First-principles data

With r2SCAN, we obtain for WMnCo [Imma, orthorhombic] a partial DOS of W 5d states at E_F per eV and W atom of 0.61, a partial DOS of Mn 3d states at E_F per eV and Mn atom of 0.31 and a partial DOS of Co 3d states at E_F per eV and Co atom of 0.60.
With r2SCAN, we obtain for Sc₂ZrPdO [P4/mmm, tetragonal] a partial DOS of Sc 3d states at E_F per eV and Sc atom of 1.07, a partial DOS of Zr 4d states at E_F per eV and Zr atom of 1.05, a partial DOS of Pd 4d states at E_F per eV and Pd atom of 0.35 and a partial DOS of O 2p states at E_F per eV and O atom of 0.019.
With r2SCAN, we obtain for BaIr₂In₃ [Cmcm, orthorhombic] a partial DOS of Ba 5d states at E_F per eV and Ba atom of 0.50, a partial DOS of Ir 5d states at E_F per eV and Ir atom of 0.53, a partial DOS of In 5s states at E_F per eV and In atom of 0.029 and a partial DOS of In 5p states at E_F per eV and In atom of 0.28.
Calculations on Sc₄Zr₂Ge₃C₃ [C2/c, monoclinic] with r2SCAN yield a partial DOS of Sc 3d states at E_F per eV and Sc atom of 0.52, a partial DOS of Zr 4d states at E_F per eV and Zr atom of 0.63, a partial DOS of Ge 4s states at E_F per eV and Ge atom of 0.012, a partial DOS of Ge 4p states at E_F per eV and Ge atom of 0.21 and a partial DOS of C 2p states at E_F per eV and C atom of 0.047.
With r2SCAN, we obtain for SrY₃Fe [Pm3̄m, cubic] a partial DOS of Sr 4d states at E_F per eV and Sr atom of 0.72, a partial DOS of Y 4d states at E_F per eV and Y atom of 0.74 and a partial DOS of Fe 3d states at E_F per eV and Fe atom of 0.28.
Calculations on YZrPt₆ [P4/mmm, tetragonal] with r2SCAN yield a partial DOS of Y 4d states at E_F per eV and Y atom of 0.095, a partial DOS of Zr 4d states at E_F per eV and Zr atom of 0.12 and a partial DOS of Pt 5d states at E_F per eV and Pt atom of 0.44.
Calculations on Ca₆Au₅ [Immm, orthorhombic] with r2SCAN yield a partial DOS of Ca 3d states at E_F per eV and Ca atom of 0.72 and a partial DOS of Au 5d states at E_F per eV and Au atom of 0.046.
Calculations on Sr₂Rh₄AgSn₃ [P4̄m2, tetragonal] with r2SCAN yield a partial DOS of Sr 4d states at E_F per eV and Sr atom of 0.30, a partial DOS of Rh 4d states at E_F per eV and Rh atom of 0.41, a partial DOS of Ag 4d states at E_F per eV and Ag atom of 0.089, a partial DOS of Sn 5s states at E_F per eV and Sn atom of 0.046 and a partial DOS of Sn 5p states at E_F per eV and Sn atom of 0.37.
With r2SCAN, we obtain for La3BC3 [Cmcm] a partial DOS of La 5d states at E_F per eV and La atom of 0.056, a partial DOS of La 4f states at E_F per eV and La atom of 0.003, a partial DOS of B 2p states at E_F per eV and B atom of 0.001 and a partial DOS of C 2p states at E_F per eV and C atom of 0.036.
Calculations on Ca6AgZn5 [Cmmm] with r2SCAN yield a partial DOS of Ca 3d states at E_F per eV and Ca atom of 0.64, a partial DOS of Ag 4d states at E_F per eV and Ag atom of 0.034 and a partial DOS of Zn 3d states at E_F per eV and Zn atom of 0.005.
With r2SCAN, we obtain for Ni₅Pd [Pmmn, orthorhombic] a partial DOS of Ni 3d states at E_F per eV and Ni atom of 1.25 and a partial DOS of Pd 4d states at E_F per eV and Pd atom of 0.49.
With r2SCAN, we obtain for LaAuIn₃ [I4mm, tetragonal] a partial DOS of La 5d states at E_F per eV and La atom of 0.51, a partial DOS of La 4f states at E_F per eV and La atom of 0.085, a partial DOS of Au 5d states at E_F per eV and Au atom of 0.047, a partial DOS of In 5s states at E_F per eV and In atom of 0.023 and a partial DOS of In 5p states at E_F per eV and In atom of 0.20.